{"formula": "rhombohedral InGa4As3Sb2", "sg": "R3m, rhombohedral", "xc": "r²SCAN", "unit cell volume (hexagonal axes, 30 atoms) [Å³]": 790.4, "volume per atom [Å³]": 26.35}
{"formula": "cubic MgNi3Sc4", "sg": "Im-3m, cubic", "xc": "r²SCAN", "unit cell volume (16 atoms) [Å³]": 272.0}
{"formula": "orthorhombic La4IrGe3", "sg": "Pmm2, orthorhombic", "xc": "r²SCAN", "volume of the unit cell (8 atoms) [Å³]": 210.6}
{"formula": "Pb3Ge2", "sg": "R-3m", "xc": "DFT-LDA", "cell volume V (hexagonal axes, Z = 3) [Å³]": 375.1, "volume per atom [Å³]": 25.01}
{"formula": "tetragonal YAu4", "sg": "I4/mmm, tetragonal", "xc": "GGA-PBEsol", "unit cell volume (Z = 2) [Å³]": 196.9}
{"formula": "NaLiSn2Cl6", "sg": "R3", "xc": "GGA-PBEsol", "conventional cell volume (hexagonal axes, 30 atoms) [Å³]": 781.9, "volume per atom [Å³]": 26.06}
{"formula": "monoclinic CaMgCoSnS4", "sg": "Pm, monoclinic", "xc": "r²SCAN", "unit cell volume (80 atoms) [Å³]": 1782}
{"formula": "V7Pt", "sg": "I4/mmm", "xc": "MACE-MPA-0 (machine-learned potential)", "volume of the unit cell [Å³]": 216.9, "number of atoms in the cell": 16}
{"formula": "tetragonal NiPtAl4", "sg": "P4/mmm, tetragonal", "xc": "GGA-PBEsol", "volume of the conventional unit cell [Å³]": 95.95, "number of atoms in the cell": 6, "volume per atom [Å³]": 15.99}
{"formula": "triclinic Rb2Na2ZrS3Se", "sg": "P1, triclinic", "xc": "GGA-PBEsol", "unit-cell volume (Z = 1) [Å³]": 314.2}
{"formula": "cubic Li2CdGe", "sg": "Fm-3m, cubic", "xc": "r²SCAN", "unit cell volume [Å³]": 261.6, "number of formula units Z": 4}
{"formula": "rhombohedral AuCu5Cl6", "sg": "R3, rhombohedral", "xc": "DFT-LDA", "remark": "doubtful: it relaxed to a cell whose proportions differ from the given one's by over 8%", "volume of the conventional unit cell (hexagonal axes, Z = 3) [Å³]": 630.9}